* CoFe3Ge4 (#146): r2SCAN unit cell volume (hexagonal axes, 24 atoms) 304.1 Å³
* Ba2PdPtTe2 (#7): HSE06 unit cell volume (12 atoms) 350.4 Å³
* Ba2NaSr (#99): PBEsol unit cell volume (4 atoms) 210.1 Å³
* Mn2SSe (#166): MACE-MPA-0 (machine-learned potential) (remark: not the ground state) unit cell volume (hexagonal axes) 222.5 Å³, number of formula units Z 3
* CaCl6Cs2Sr (#225): BEEF-vdW unit cell volume 1437 Å³, number of formula units Z 4
* Cl3Li (#12): r2SCAN+rVV10 unit cell volume 171.7 Å³, number of formula units Z 2, volume per atom 21.46 Å³
* Ce2Co5P3 (#115): r2SCAN unit cell volume (10 atoms) 142.6 Å³
* RbAlPH (P63mc): optPBE-vdW unit cell volume (Z = 2) 177.1 Å³
* Al2Cs2P2S (#12): PET-OMat-S (machine-learned potential) unit cell volume 400.7 Å³, number of formula units Z 2
* CaCu5-type Co5La (#191): PBEsol unit cell volume (Z = 1) 82.72 Å³
* C3TaVW (#146): HSE12s unit cell volume (hexagonal axes, 18 atoms) 184.0 Å³, volume per atom 10.22 Å³
* Cr3Mn3Ni16Si7 (R3m): r2SCAN unit cell volume (hexagonal axes, Z = 3) 1009 Å³